crystal  space group  functional  result
SrAl2O4  C2  PBEsol  unit cell volume 383.9 Å³; number of formula units Z 4
tetragonal Ba2La4Sb3O2  I4/mmm  r2SCAN  unit cell volume 675.8 Å³; number of atoms in the cell 22